rhombohedral Ag6TeF12 in R-3 by r2SCAN -> modulus of elasticity in shear 10.5 GPa, elastic modulus (E) 29.7 GPa, Poisson coefficient 0.42, ρ 5.65 g/cc, bulk modulus (K) 57.7 GPa, universal anisotropy index A^U 0.47
tetragonal Al2Pd9Ti in P4/mmm by r2SCAN -> modulus of elasticity in shear 66.5 GPa, elastic modulus (E) 178 GPa, Poisson coefficient 0.34, ρ 10 g/cc, bulk modulus (K) 186 GPa, universal anisotropy index A^U 1.4
tetragonal TlCl2 in I4_1/a by r²SCAN+rVV10 -> modulus of elasticity in shear 4.9 GPa, elastic modulus (E) 13.5 GPa, Poisson coefficient 0.39, ρ 4.99 g/cc, bulk modulus (K) 19.7 GPa, universal anisotropy index A^U 2.1; vs observed: density = 4.64 g/cm³ (scheelite type)
tetragonal In3AgAs2Se2 in P-4m2 by r²SCAN+rVV10 -> modulus of elasticity in shear 19 GPa, elastic modulus (E) 50 GPa
Mg2ZnMnO4 in I-42m by r²SCAN+U -> modulus of elasticity in shear 41.6 GPa, elastic modulus (E) 113 GPa, Poisson coefficient 0.35, ρ 3.96 g/cc, bulk modulus (K) 130 GPa, universal anisotropy index A^U 2.1
RbBF4 in Pnma by r2SCAN -> modulus of elasticity in shear 7.2 GPa, elastic modulus (E) 19.2 GPa, Poisson coefficient 0.34, ρ 3.15 g/cc, bulk modulus (K) 20.2 GPa, universal anisotropy index A^U 2.0
tetragonal ordered Ta0.5Nb0.5W0.5Mo0.5 in P4mm by r2SCAN -> modulus of elasticity in shear 80.2 GPa, elastic modulus (E) 217 GPa, Poisson coefficient 0.35, ρ 13.8 g/cc, bulk modulus (K) 242 GPa, universal anisotropy index A^U 0.43; vs observed: Ta0.5Nb0.5W0.5Mo0.5 (Im-3m): Young's modulus = 220 GPa (296 K, from compression stress-strain curve, compression test); Ta0.5Nb0.5W0.5Mo0.5 (bcc, Im-3m): density = 13.7 g/cm³
tetragonal IrNiBiO6 in P4_2nm by r²SCAN+U -> modulus of elasticity in shear 78.0 GPa, elastic modulus (E) 203 GPa, Poisson coefficient 0.30, ρ 8.80 g/cc, bulk modulus (K) 167 GPa, universal anisotropy index A^U 2.1
Ir3Zn2 in R-3m by r2SCAN -> modulus of elasticity in shear 109 GPa, elastic modulus (E) 287 GPa, Poisson coefficient 0.31, ρ 16.9 g/cc, bulk modulus (K) 256 GPa, universal anisotropy index A^U 0.96
YMg10Ag2 in Fmmm by r2SCAN -> modulus of elasticity in shear 29.0 GPa, elastic modulus (E) 72.4 GPa, Poisson coefficient 0.25, ρ 3.17 g/cc, bulk modulus (K) 48.2 GPa, universal anisotropy index A^U 0.45
orthorhombic GaEr3S6 in Cmc2_1 by r2SCAN -> modulus of elasticity in shear 35 GPa, elastic modulus (E) 91 GPa
cubic Ge3Sb4 in P-43m by r²SCAN+D4 -> modulus of elasticity in shear 22 GPa, elastic modulus (E) 56 GPa